Calculated properties

At the PET-MAD-S 1.6 (machine-learned potential) level, orthorhombic NbTiC [Pmmn, #59] shows a volume of the unit cell of 80.97 Å³ and a number of formula units Z of 2.
According to PBE+D3(BJ), antifluorite Na2S has a volume of the unit cell (Z = 4) of 266.4 Å³.
According to optB88-vdW, SrAlPt2Sn [I-4m2] has a volume of the unit cell of 220.1 Å³ and a number of atoms in the cell of 10.
At the DFT (r2SCAN) level, orthorhombic Cr4Al3B4 [Immm, #71] shows a volume of the unit cell (22 atoms) of 215.6 Å³ and a volume per atom of 9.800 Å³.
At the DFT (r2SCAN) level, orthorhombic NaLiMn2Cl6 [P21212, #18] shows a volume of the unit cell of 415.2 Å³ and a number of formula units Z of 2.
At the DFT (PBEsol) level, 2H-AgCoO2 shows a volume of the unit cell (8 atoms) of 85.55 Å³.
According to DFT (r2SCAN), tetragonal Sr2FeSi2O7 [P-421m, #113] has a volume of the unit cell of 337.9 Å³, a number of atoms in the cell of 24 and a volume per atom of 14.08 Å³.
At the DFT (PBE) level, monoclinic CaMg2As2 [C2/m, #12] shows a volume of the unit cell (Z = 2) of 236.9 Å³ and a volume per atom of 23.69 Å³.